Computed values

Formula; Space group; Case; Method; Remark; Result
Fr2Mg3F8; C2/m; -; r²SCAN; -; energy of formation -3.50 eV per atom
SiO₂; C2/c; Nb incorporated on the Si sublattice (Nb_Si) (site 1 of 2), 1 out of 18; MS0; doubtful: it includes the strain energy of another functional's geometry; substitution energy 2.27 eV
Y₂VNiO₆; R-3; -; MACE-MPA-0 (machine-learned potential); -; lowest optical phonon at the zone centre (negative if imaginary) -48.37 cm⁻¹
Rb₂TiAt₆; Fm-3m; -; r2SCAN shifted to the HSE06 gap+SOC; -; "refractive index at long wavelengths 2.79; electronic permittivity 7.79; refractive index at 589 nm 2.16; onset of direct absorption at 1 per μm 1.17 eV; calculated onset above band gap 0.06 eV; onset of direct absorption at 10 per μm 1.32 eV"
LaMg₃In₂; Immm; -; r²SCAN; -; "electrons per atom (filled shells, In 5p) 3.2; band centre from the Fermi level (filled shells, In 5p) -2.08 eV"
InVSe₂; P-6m2; [0001], [1-100] shear strain component = +2.25%; MACE-MPA-0 (machine-learned potential); -; "energy relative to the unstrained cell 0.284 meV/atom; shear stress 0.175 GPa"
amorphous La60Zr40 oxide; -; -; r2SCAN+rVV10; a learned potential made the glass; "harmonic heat capacity (100 K) 0.174 J/(g K); harmonic heat capacity (150 K) 0.254 J/(g K); harmonic heat capacity (200 K) 0.310 J/(g K); harmonic heat capacity (250 K) 0.348 J/(g K); harmonic heat capacity (300 K) 0.374 J/(g K); harmonic heat capacity (400 K) 0.406 J/(g K)"
Sc₂ZrSiP₂S₁₂; P-1; -; r2SCAN+rVV10; -; "density 2.74 g/cm³; cohesive energy 4.66 eV/atom"
Hf₆MoAl; I4/mmm; -; r²SCAN; -; "unscreened plasma energy of free electrons 2.88 eV; least unscreened plasma energy over polarisations 2.47 eV; lowest plasmon 17.28 eV; plasmonic quality −ε1/ε2 at 633 nm 0.02; sunlight absorbed by an opaque piece 41 %; daylight through a 10 nm film 21 %"
YbCuBi; P63mc; -; r²SCAN; -; "interband ε2 (0.5 eV) 24; interband ε2 (0.75 eV) 19; interband ε2 (1 eV) 15; interband ε2 (1.25 eV) 13; interband ε2 (1.5 eV) 11; interband ε2 (2 eV) 12"
SrSbS₂F; P-1; S vacancy defect (v_S), 2i site at (0.22, 0.96, 0.19), under the growth conditions most favorable for the defect; r2SCAN+rVV10 with HSE06 band edges; further charges may be stable; "formation energy with Fermi level at valence band top (charge +2) -1.25 eV; formation energy with Fermi level at valence band top (charge +1) 0.06 eV; formation energy with Fermi level at valence band top (charge 0) 1.46 eV"
MgSb₂; I4₁22; temperature: 300; Boltzmann equation in r2SCAN+rVV10; -; "mean lattice thermal conductivity at 300 K by the Boltzmann equation in r2SCAN 3.49 W/(m K); lattice thermal conductivity in its worst direction at 300 K by the Boltzmann equation in r2SCAN 3.11 W/(m K); ratio of the best direction's lattice thermal conductivity to the worst's at 300 K by the Boltzmann equation in r2SCAN 1.37; mean width of the phonons, as a share of their frequency, at 300 K by the Boltzmann equation in r2SCAN 1.11 %; share of the lattice thermal conductivity that is tunnelling between modes at 300 K by the Boltzmann equation in r2SCAN 1.45 %"
CuIn3P2Te2; P-4m2; C on P's site; HSE; -; "transition level above valence band (0/-1) 0.04 eV; transition level below conduction band (0/-1) 0.76 eV"
Sc₄₀O₆₀ glass (at.%); -; Hf incorporated on the Sc site (Hf_Sc), site-averaged; HSE; "this method failed its lab check; a learned potential made the glass; only 3 of 6 sites gave a value"; effective correlation energy U (charge 0) -0.19 eV
CdS; R3m; -; r2SCAN+SOC; -; undoped Seebeck coefficient with scattering by density of states (900 K) -879 μV/K
CaPd₅; P6/mmm; -; r²SCAN; -; "elastic constant (C11) 186 GPa; elastic constant (C12) 91.3 GPa; elastic constant (C13) 93.8 GPa; elastic constant (C33) 243 GPa; elastic constant (C44) 52.1 GPa"
Y₂Ru₃Ir; P6₃/mmc; -; r²SCAN; -; "unscreened plasma energy of free electrons 3.95 eV; least unscreened plasma energy over polarisations 3.63 eV; lowest plasmon 10.14 eV; plasmonic quality −ε1/ε2 at 633 nm 0.15; sunlight absorbed by an opaque piece 36 %; daylight through a 10 nm film 14 %"
C₈H₁₆CaO₉P₂; C2/c; -; r2SCAN+rVV10; -; "hole mass (at 13° from c) 6.6 m_e; hole mass (along b) 16 m_e; hole mass (at 13° from the normal to the bc plane) 27 m_e"
alpha-Ga₄GeO₈; C2/m; Ga 2p, reference: gallium, in space group 64; r²SCAN; -; "binding energy from the valence band top 1115.52 eV; binding energy shift -0.88 eV; initial state part of the shift -3.13 eV; screening part of the shift 2.25 eV"
La₁₈.₁₈Hf₁₈.₁₈O₆₃.₆₄ glass (at.%); -; Ti incorporated on the Hf site (Ti_Hf); HSE; "this method missed its lab check; a learned potential made the glass"; "standard deviation over sites of the vertical level above valence band (charge +1 to 0) 0.30 eV; standard deviation over sites of the vertical level above valence band (charge 0 to -1) 0.23 eV; standard deviation over sites of the vertical level above valence band (charge -1 to 0) 0.16 eV"
WCu₁₂; Im-3; -; optB88-vdW; -; density of states within about 0.4 eV of the Fermi level 0.516 states/eV per atom
FeTaO₄; C2/m; -; r2SCAN+U shifted to the HSE06 gap; -; "refractive index at long wavelengths 2.08; electronic permittivity 4.31; refractive index at 589 nm 2.14; birefringence at long wavelengths 0.072; birefringence at 589 nm 0.082; Abbe number 21"
Ti₅MoCu₂; I4/mmm; -; MACE-MPA-0 (machine-learned potential); -; energy of formation -0.08 eV per atom
Cs₂ReO₂F₄; C2/m; -; r²SCAN; -; mean electron mass 24.00 electron masses